C4HfZr3 [#221], dilute solid solution of tin / r²SCAN / solution energy of Sn: 3.82 eV / enthalpy of solution of Sn at saturation: 3.82 eV / ΔV per Sn atom: 2.0 Å3